Computed values

When Pr3Ta2N6 (I4/mmm) is calculated with r²SCAN, the shear strain at peak stress is 20 % and the ideal shear strength on the (001) plane along the a axis is 12.47 GPa.